Simulation summary

r²SCAN predicts that hexagonal Sc₁₀Ge₃Te₃ in #189 has a unit cell volume of 341.3 Å³, a number of atoms in the cell of 16 and a volume per atom of 21.33 Å³.
SevenNet-0 (machine-learned potential) gives CsRbCu2O4 in Amm2 a unit cell volume of 347.4 Å³ and a number of atoms in the cell of 16.
r²SCAN gives tetragonal Ba₆Al₂O₈(O₂) in #87 a unit cell volume of 631.8 Å³ and a number of atoms in the cell of 36.
r²SCAN+rVV10 predicts that CaCuSb in P63/mmc has a unit cell volume of 137.9 Å³ and a number of formula units Z of 2.